{"compound": "Al6NiRh3", "space_group": "Amm2", "method": "PBEsol", "unit cell volume [Å³]": 268.1, "number of formula units Z": 2}
{"compound": "hexagonal Laves phase zirconium dialuminide", "method": "LDA", "unit cell volume [Å³]": 202.9, "number of atoms in the cell": 12, "volume per atom [Å³]": 16.91}
{"compound": "Ge4SSe2Te", "space_group": "P4mm", "method": "LDA", "unit cell volume [Å³]": 181.0, "number of formula units Z": 1}
{"compound": "aluminum trichloride", "space_group": "C2/m", "method": "PBEsol+D3", "unit cell volume (16 atoms) [Å³]": 334.2}
{"compound": "As2Be2Mg", "space_group": "P-3m1", "method": "HSE06", "unit cell volume [Å³]": 79.10, "number of formula units Z": 1}
{"compound": "K3SbS4", "space_group": "I-43m", "method": "LAK", "unit cell volume (16 atoms) [Å³]": 463.1}
{"compound": "CdO3Ra2", "space_group": "Cmc2_1", "method": "r²SCAN+rVV10", "unit cell volume [Å³]": 496.1, "number of atoms in the cell": 24, "volume per atom [Å³]": 20.67}
{"compound": "sodium chlorostannate", "space_group": "P-31m", "method": "r2SCAN", "unit cell volume (9 atoms) [Å³]": 226.7}